DFT results

[DFT (r2SCAN)] Au2Al intermetallic in Pnma, neutral vacancy on the Al sublattice (V_{Al}), Al-rich chemical potentials: unrelaxed formation energy = 1.31 eV